Simulation summary

ordered Cd₀.₈₇₅Zn₀.₁₂₅Te [F4̄3m], V_{Zn}× defect, Zn-rich by r²SCAN+rVV10 -> E_f (unrelaxed) 2.86 eV, change in total magnetic moment 0.0 μ_B
RhCaBa₃O₆ [R3̄c], V_{Ca}× defect, Ca-rich by r2SCAN -> E_f (unrelaxed) 7.94 eV, change in total magnetic moment 2 μ_B
La4CuO7 [C2/m], neutral O vacancy, site 2b at 0 0.5 0, O-rich by r2SCAN -> E_f (unrelaxed) 3.25 eV, change in total magnetic moment 0.0 μ_B
Pt₂Ta [Cmcm], V_{Ta}× defect, Ta-rich by r2SCAN -> E_f (unrelaxed) 4.64 eV
Cu2ZnO4 [Fd-3m], neutral Cu vacancy, Cu-rich by r2SCAN -> E_f (unrelaxed) 6.19 eV
RuHoBa₂O₆ [Fm3̄m], V_{Ho}× defect, Ho-rich by r2SCAN -> E_f (unrelaxed) 13.17 eV
Co₂BaGe₂ [I4/mmm], V_{Ge}× defect, Ge-rich by r2SCAN -> E_f (unrelaxed) 2.91 eV, change in total magnetic moment 0.0 μ_B
IrRu₇O₁₆ [Immm], V_{Ir}× defect, Ir-rich by r2SCAN -> E_f (unrelaxed) 5.45 eV, change in total magnetic moment 1.1 μ_B